DFT results

GaP (gallium phosphide) by LDA -> unit cell volume (Z = 4) 157.7 Å³
Hf2TcCo intermetallic (space group Fm-3m, No. 225) by r2SCAN -> unit cell volume 262.9 Å³, number of formula units Z 4